r²SCAN gives BaMn(CO₃)F₂ (P6₃/m, hexagonal) a ρ_calc of 4.69 g/cc, an E_hull (compound itself excluded from the hull) of 5 meV/atom and a cohesive energy (E_coh) of 5.55 eV per atom. r²SCAN+rVV10 predicts that CaAl2TaN4 (P-3m1) has a ρ_calc of 6.04 g/cc, an E_hull (compound itself excluded from the hull) of 194 meV/atom, a cohesive energy (E_coh) of 6.05 eV per atom and a N(E_F) of 0.21 per eV per atom. r²SCAN predicts that Li₅Mn₄N₆ (Cm, monoclinic) has a ρ_calc of 4.29 g/cc, an E_hull (compound itself excluded from the hull) of 82 meV/atom and a cohesive energy (E_coh) of 3.85 eV per atom. r²SCAN gives Dy₂SiTe (Fd-3m, cubic) a ρ_calc of 7.30 g/cc and a N(E_F) of 0.119 per eV per atom. GGA-PBEsol gives SrRhPb₃ (I4mm, tetragonal) a ρ_calc of 9.71 g/cc and a N(E_F) of 0.39 per eV per atom. GGA-PBE predicts that Gd4O5Se (P-3m1) has a ρ_calc of 8.05 g/cc, an E_hull (compound itself excluded from the hull) of 36 meV/atom and a cohesive energy (E_coh) of 6.52 eV per atom. GGA-PBE gives DyOs₄B₄ (P4₂/n, tetragonal) a ρ_calc of 14.05 g/cc, an E_hull (compound itself excluded from the hull) of 15 meV/atom and a N(E_F) of 0.81 per eV per atom. r²SCAN predicts that U₄Tc₇Si₆ (Im-3m, cubic) has a ρ_calc of 10.88 g/cc, an E_hull (compound itself excluded from the hull) of -78 meV/atom, a cohesive energy (E_coh) of 6.11 eV per atom and a N(E_F) of 0.49 per eV per atom.